According to Boltzmann equation in r2SCAN+rVV10, Al2SnTe [No. 122] has a share of the lattice thermal conductivity that is tunnelling between modes at 300 K by the Boltzmann equation in r2SCAN of 0.85 %, a ratio of the best direction's lattice thermal conductivity to the worst's at 300 K by the Boltzmann equation in r2SCAN of 1.15, a lattice thermal conductivity in its worst direction at 300 K by the Boltzmann equation in r2SCAN of 16.73 W/(m K), a mean width of the phonons, as a share of their frequency, at 300 K by the Boltzmann equation in r2SCAN of 0.70 % and a mean lattice thermal conductivity at 300 K by the Boltzmann equation in r2SCAN of 18.45 W/(m K).